Computed values

At the sX-LDA level, KSrI3 (potassium strontium iodide) in Cmcm (P = 8 GPa) shows a theoretical smallest direct gap of 3.852 eV.
According to r²SCAN, Y3Ga3Si (yttrium gallium silicide) in Imm2 has a plasma frequency of 3.21 eV, a rms Fermi velocity of 4.48 ×10⁵ m/s, a resistivity times mean free path of 22.2 ×10⁻¹⁶ Ω m², a lowest plasma frequency of 2.74 eV, a highest plasma frequency of 3.87 eV and a resistivity times mean free path along best axis of 15.7 ×10⁻¹⁶ Ω m².